{"compound": "Ge2Hf2Ta", "space_group": "P4/mbm", "system": "element: Ge", "method": "PBEsol, harmonic, at constant volume", "harmonic heat capacity at 298 K by PBEsol [J/(mol K)]": 117.5}
{"compound": "BaIrSi", "space_group": "P2_13", "method": "PBEsol, harmonic, at constant volume", "harmonic heat capacity at 298 K by PBEsol [J/(mol K)]": 70.2}
{"compound": "Au2NdSi2", "space_group": "I4/mmm", "method": "PBEsol, harmonic, at constant volume", "harmonic heat capacity at 298 K by PBEsol [J/(mol K)]": 116.0}
{"compound": "BaHoNi2O6", "space_group": "R3", "method": "PBEsol, harmonic, at constant volume", "harmonic heat capacity at 298 K by PBEsol [J/(mol K)]": 207}
{"compound": "AsMg3Rh4", "space_group": "Im-3m", "system": "element: As", "method": "PBEsol, harmonic, at constant volume", "harmonic heat capacity at 298 K by PBEsol [J/(mol K)]": 181.6}
{"compound": "NiSi4", "space_group": "P3m1", "method": "PBEsol, harmonic, at constant volume", "harmonic heat capacity at 298 K by PBEsol [J/(mol K)]": 105.5}
{"compound": "CsNaS", "space_group": "P4/nmm", "system": "element: Na", "method": "PBEsol, harmonic, at constant volume", "harmonic heat capacity at 298 K by PBEsol [J/(mol K)]": 72.0}
{"compound": "HfSeSi", "space_group": "P4/nmm", "method": "PBEsol, harmonic, at constant volume", "harmonic heat capacity at 298 K by PBEsol [J/(mol K)]": 68.1}
{"compound": "O6Rb2SrTe2", "space_group": "R-3", "method": "PBEsol, harmonic, at constant volume", "harmonic heat capacity at 298 K by PBEsol [J/(mol K)]": 232}
{"compound": "Cd2CsLi3Se4", "space_group": "I-4m2", "method": "PBEsol, harmonic, at constant volume", "harmonic heat capacity at 298 K by PBEsol [J/(mol K)]": 233}
{"compound": "HLuO2", "space_group": "Pca2_1", "method": "PBEsol, harmonic, at constant volume", "harmonic heat capacity at 298 K by PBEsol [J/(mol K)]": 68.8}
{"compound": "LuNiSi3", "space_group": "Cmmm", "system": "element: Ni", "method": "PBEsol, harmonic, at constant volume", "harmonic heat capacity at 298 K by PBEsol [J/(mol K)]": 108.5}
{"compound": "Li3Sb2Y", "space_group": "P-3m1", "system": "element: Sb", "method": "PBEsol, harmonic, at constant volume", "harmonic heat capacity at 298 K by PBEsol [J/(mol K)]": 134.4}
{"compound": "B2 IrSc", "space_group": "Pm-3m", "method": "PBEsol, harmonic, at constant volume", "harmonic heat capacity at 298 K by PBEsol [J/(mol K)]": 46.4}
{"compound": "RbK2Cd3Sb3", "space_group": "P-62m", "system": "element: K", "method": "PBEsol, harmonic, at constant volume", "harmonic heat capacity at 298 K by PBEsol [J/(mol K)]": 220.5}
{"compound": "L12 Al3Lu", "space_group": "Pm-3m", "system": "element: Al", "method": "PBEsol, harmonic, at constant volume", "harmonic heat capacity at 298 K by PBEsol [J/(mol K)]": 90.8}
{"compound": "Li4O5Tc", "space_group": "I4/m", "method": "PBEsol, harmonic, at constant volume", "harmonic heat capacity at 298 K by PBEsol [J/(mol K)]": 187}
{"compound": "NiSi2P3", "space_group": "Imm2", "method": "PBEsol, harmonic, at constant volume", "harmonic heat capacity at 298 K by PBEsol [J/(mol K)]": 122.4}
{"compound": "Be4MnNi3", "space_group": "I4/mmm", "system": "element: Be", "method": "PBEsol, harmonic, at constant volume", "harmonic heat capacity at 298 K by PBEsol [J/(mol K)]": 154.4}
{"compound": "TaVO5", "space_group": "Cmcm", "method": "PBEsol, harmonic, at constant volume", "harmonic heat capacity at 298 K by PBEsol [J/(mol K)]": 130.2}
{"compound": "BaHoFe2O5", "space_group": "P4/mmm", "method": "PBEsol, harmonic, at constant volume", "harmonic heat capacity at 298 K by PBEsol [J/(mol K)]": 190.8}
{"compound": "BaMg5Sb4", "space_group": "I-4m2", "system": "element: Ba", "method": "PBEsol, harmonic, at constant volume", "harmonic heat capacity at 298 K by PBEsol [J/(mol K)]": 236}
{"compound": "Ac2CuRbSe3Te", "space_group": "Cmcm", "system": "element: Cu", "method": "PBEsol, harmonic, at constant volume", "harmonic heat capacity at 298 K by PBEsol [J/(mol K)]": 195.2}
{"compound": "As2SnSr", "space_group": "I4/mcm", "method": "PBEsol, harmonic, at constant volume", "harmonic heat capacity at 298 K by PBEsol [J/(mol K)]": 96.4}
{"compound": "CuBe2InTe4", "space_group": "I-4", "method": "PBEsol, harmonic, at constant volume", "harmonic heat capacity at 298 K by PBEsol [J/(mol K)]": 180.0}
{"compound": "As6Re3Sn", "space_group": "I4/mmm", "system": "element: Sn", "method": "PBEsol, harmonic, at constant volume", "harmonic heat capacity at 298 K by PBEsol [J/(mol K)]": 232}
{"compound": "LiVWO6", "space_group": "R3", "method": "PBEsol, harmonic, at constant volume", "harmonic heat capacity at 298 K by PBEsol [J/(mol K)]": 164.7}
{"compound": "BaBeSi2O6", "space_group": "P21", "method": "PBEsol, harmonic, at constant volume", "harmonic heat capacity at 298 K by PBEsol [J/(mol K)]": 160}
{"compound": "ScGe", "space_group": "Cmcm", "system": "element: Ge", "method": "PBEsol, harmonic, at constant volume", "harmonic heat capacity at 298 K by PBEsol [J/(mol K)]": 46.4}
{"compound": "PtSbY", "space_group": "P6_3mc", "system": "element: Sb", "method": "PBEsol, harmonic, at constant volume", "harmonic heat capacity at 298 K by PBEsol [J/(mol K)]": 72.3}
{"compound": "CNTi2", "space_group": "R-3m", "system": "element: Ti", "method": "PBEsol, harmonic, at constant volume", "harmonic heat capacity at 298 K by PBEsol [J/(mol K)]": 70.0}
{"compound": "Li7Si2", "space_group": "P-3m1", "method": "PBEsol, harmonic, at constant volume", "harmonic heat capacity at 298 K by PBEsol [J/(mol K)]": 188.1}